* Tl2SbCl6 in Fm-3m: r2SCAN+rVV10 volume per atom 27 Å^3/atom
* trigonal ScLuSb2 in No. 164, (10-10) surface, slab: large: r²SCAN H adsorption energy (r2SCAN) -0.23 eV, E_ads of CO (r2SCAN) -0.90 eV, r2SCAN adsorption energy of H relative to that of CO 0.67 eV
* monoclinic Al2In4Ba3 in No. 12: r²SCAN In–Al nearest-neighbor distance 2.71 Å, Ba–Al nearest-neighbor distance 3.77 Å, Ba–In nearest-neighbor distance 3.77 Å
* rhombohedral Al3Ag6Ca2 in No. 167: r²SCAN V_zz at the Ca nucleus 0.91 ×10²¹ V/m², Ca quadrupolar asymmetry parameter η_Q 0.00, magnitude of e²qQ/h at the Ca site 0.903 MHz, max. NQR freq. (Ca) 0.193 MHz, V_zz at the Ag nucleus 8.95 ×10²¹ V/m², Ag quadrupolar asymmetry parameter η_Q 0.74
* hexagonal Ti4GeC2Se in No. 187: r²SCAN elastic modulus c11 310 GPa, elastic modulus c12 91.0 GPa, elastic modulus c13 91.2 GPa, elastic modulus c33 326 GPa, elastic modulus c44 133 GPa
* CaBiO3 in R3: r²SCAN NLO coefficient d_powder 10.5 pm/V, max. d_SHG (all polarizations parallel) 21.2 pm/V, Miller's delta 0.082 pm/V
* V5InC2 in Immm: AM05 density of electronic states g(E) within roughly 0.4 eV on either side of the Fermi level 0.667 states/eV per atom
* amorphous (Ta2O5)0.68(Nb2O5)0.18(Al2O3)0.14: r2SCAN+rVV10 (remark: a learned potential made the glass; this method failed its lab check; its conductivities tend to be low) thermal conductivity (Allen-Feldman, 600 K) 0.847 W/(m K)